Compound; Symmetry; Method; Result
Au₂ZnGeSe₄; Pmn2₁; DFT (PBEsol); unit cell volume (16 atoms) 380.0 Å³
SrGeSe₃; P2₁/c; r²SCAN+rVV10; "conventional cell volume 538.6 Å³; number of atoms in the cell 20"
Mg₂CdZn₂O₅; I4̄m2; DFT (PBEsol); "unit cell volume 251.7 Å³; number of formula units Z 2; volume per atom 12.59 Å³"
In2Ga2AlSb5; I-4m2; r²SCAN+rVV10; "cell volume V 619.6 Å³; number of formula units Z 2; volume per atom 30.98 Å³"